DFT results

Compound, Functional, Remark, Result
glassy Si20Al12.2Ca4.8O63, r2SCAN+rVV10, a learned potential made the glass; the cells have voids, mean Born effective charge of aluminum 2.65 e; mean Born effective charge of calcium 2.33 e; mean Born effective charge of oxygen -1.68 e; mean Born effective charge of silicon 3.12 e
glassy Hf16Al8.7Zr5.9Si4.2O65.2, r2SCAN+rVV10, a learned potential made the glass, mean Born effective charge of aluminum 3.04 e; mean Born effective charge of hafnium 4.86 e; mean Born effective charge of oxygen -2.27 e; mean Born effective charge of silicon 3.52 e; mean Born effective charge of zirconium 4.96 e
glassy SiN1.333, r2SCAN+rVV10, a learned potential made the glass, mean Born effective charge of nitrogen -2.48 e; mean Born effective charge of silicon 3.31 e
glassy Al16Si13.7Ba9.4O60.9, r2SCAN+rVV10, a learned potential made the glass, mean Born effective charge of aluminum 2.61 e; mean Born effective charge of barium 2.62 e; mean Born effective charge of oxygen -1.78 e; mean Born effective charge of silicon 3.04 e